Calculated properties

Formula & Space group & Functional & Remark & Result & observed \\
\hline
Ca2Ag3Au2 & C2/m & r2SCAN & - & energy above hull 43 meV/atom; cohesive energy 3.26 eV/atom; states at Fermi level 0.32 per eV per atom; unenhanced Sommerfeld coefficient 5.32 mJ/(mol K²); density 8.69 g/cm³; formation energy with spin-orbit coupling -0.456 eV/atom & - \\
BaNiAgP & P4/nmm & r2SCAN & - & energy above hull 126 meV/atom; cohesive energy 3.87 eV/atom; states at Fermi level 0.56 per eV per atom; unenhanced Sommerfeld coefficient 5.24 mJ/(mol K²); density 6.27 g/cm³ & - \\
amorphous Hf–Al–Ti–O (20.7 at.% Hf, 10.5 at.% Al, 3.9 at.% Ti and 64.9 at.% O) & - & r2SCAN+rVV10 & a learned potential made the glass & vibrational entropy at 300 K 2.16 k_B per atom; zero-point energy 74.7 meV/atom & - \\
Cu2Ga & Pnma & r2SCAN & - & energy above hull 34 meV/atom; cohesive energy 3.63 eV/atom; states at Fermi level 0.24 per eV per atom; unenhanced Sommerfeld coefficient 1.71 mJ/(mol K²); density 8.74 g/cm³ & - \\
CrFeRuAl & Imm2 & r2SCAN & - & energy above hull 224 meV/atom; cohesive energy 4.64 eV/atom; states at Fermi level 1.02 per eV per atom; unenhanced Sommerfeld coefficient 9.64 mJ/(mol K²); density 7.65 g/cm³ & - \\
B3 ZnO & - & first-order quasi-harmonic phonons in HSE06 (with r2SCAN's k-mesh correction) & - & mean linear thermal expansion at 300 K by HSE06 4.5 10⁻⁶/K; mean linear thermal expansion from 300 to 1000 K by HSE06 6.0 10⁻⁶/K; mean Grüneisen parameter at 300 K by HSE06 0.69; thermal pressure coefficient at 300 K by HSE06 1.90 MPa/K; Reuss bulk modulus at 300 K by HSE06 140.6 GPa; heat capacity at constant pressure at 300 K by HSE06 40.2 J/(mol K) & ZnO (P63mc): Grüneisen parameter 0.81; ZnO (hexagonal, P63mc): linear thermal expansion coefficient 6.84 10⁻⁶/K, heat capacity 40.2 J/(mol K) (single crystal); ZnO (wurtzite, P63mc): bulk modulus 142.4 GPa \\
Pd2AuSn4 & R-3m & r2SCAN & - & energy above hull 0.0 meV/atom; cohesive energy 3.86 eV/atom; states at Fermi level 0.34 per eV per atom; unenhanced Sommerfeld coefficient 5.60 mJ/(mol K²); density 9.55 g/cm³; formation energy with spin-orbit coupling -0.332 eV/atom & - \\
ScCo2Ge2 & I4/mmm & r2SCAN & - & energy above hull 16 meV/atom; cohesive energy 4.70 eV/atom; states at Fermi level 0.41 per eV per atom; unenhanced Sommerfeld coefficient 4.80 mJ/(mol K²); density 7.02 g/cm³ & - \\